Rb2K2Na4Se3S (I4mm) by r2SCAN+D4 => average high-frequency dielectric constant 3.476, directionally averaged long-wavelength refractive index 1.865, signed birefringence (nε − nω) -0.002
F-type Sm2Si2O7 by DFT (r2SCAN) (remark: 4f levels left out) => calculated electronic band gap 5.8 eV
BiTiAsO5 (P-1) by r2SCAN+rVV10 => Vzz at the Bi nucleus -49.3 ×10²¹ V/m², (Vxx − Vyy)/Vzz at the Bi site 0.54, magnitude of CQ(Bi) 503 MHz, highest-frequency Bi NQR line 81.9 MHz, Vzz at the Ti nucleus -5.38 ×10²¹ V/m², (Vxx − Vyy)/Vzz at the Ti site 0.24
Li2AlCrO4 (P2/m) by r2SCAN+U shifted to the HSE06 gap => RI (long-wavelength limit) 1.85, optical permittivity ε_opt 3.41, refractive index at 589 nm 1.87, long-wavelength Δn 0.097, birefringence at 589 nm 0.105, νd 49
GaAl3P2As2 (P-4m2), neutral aluminum monovacancy (next to 2 As and 2 P), 32-atom host supercell, chemical potentials taken from the elemental phases by PBEsol+D3(BJ) (remark: doubtful: it includes the strain energy of another functional's geometry) => defect formation energy 4.4 eV
Zr2TiSe4 (C2/m) by DFT (r2SCAN) => atomic volume 22 Å3/atom
rock-salt AgBr by PET-MAD, harmonic, on a structure that the potential relaxed and DFT didn't => frequency of the q = 0 transverse optical mode 79.4 cm⁻¹; vs experiment: zone-centre TO phonon = 79 cm⁻¹ (NaCl type)
Nb2Al (I4/mmm) by HISS => atomic volume 17 Å3/atom
Cd4TeSe3 (Pmm2) by r2SCAN + SOC (remark: The undoped crystal's own electrons and holes change the coefficient by 10 μV/K or more up to 10¹⁸ per cm³ at 900 K, and the second set's often at heavier doping and lower temperature too. Those values hang on the gap, and on giving electrons and holes the same relaxation time. r2SCAN usually makes a gap too narrow. HSE06 gives these bands a gap of 1.16 eV) => undoped conductivity σ along lattice vector a divided by scattering time τ at 600 K 0.0024 ×10¹⁸ per Ω m s, undoped conductivity σ along lattice vector a divided by scattering time τ at 900 K 0.051 ×10¹⁸ per Ω m s, σb/τ (undoped, 600 K) 0.0018 ×10¹⁸ per Ω m s, σb/τ (undoped, 900 K) 0.040 ×10¹⁸ per Ω m s, undoped conductivity σ along lattice vector c divided by scattering time τ at 600 K 0.0019 ×10¹⁸ per Ω m s, undoped conductivity σ along lattice vector c divided by scattering time τ at 900 K 0.042 ×10¹⁸ per Ω m s
GaBAl4N6 (Cm) by DFT (PBEsol) => empirical Vickers hardness estimate 19.82 GPa, longitudinal sound speed in the polycrystalline material 10.07 km s⁻¹, transverse acoustic velocity vT in polycrystalline form 5.828 km s⁻¹, Debye characteristic temperature from elastic data 901.2 K
Co2FeGeO6 (R3) by r2SCAN+U => maximum integrated spin magnetization within an atomic sphere 3.92 μ_B
LiScHf4Zr15O39 (P1), (001) slab by DFT (r2SCAN) => E_surf 1.2 J m⁻²
Cu3Sb (I4/mmm) by hybrid DFT (HSE06) => average DOS within approximately ±0.2 eV of the Fermi level 0.297 states/eV per atom, avg. Fermi velocity vF 9.556 10⁵ m/s
Ba3Pt4Ge4 (Immm) by DFT (r2SCAN) => DOS at EF with SOC 0.51 per eV per atom
Ta2Nb2Pt (Cm), +1.2% uniaxial strain along [010] by HISS => atomic volume 17 Å3/atom
NbRuSi (P-62m) by r2SCAN with the coupling to phonons => electronic heat capacity coefficient γel (r2SCAN functional) 13.69 mJ/(mol K²)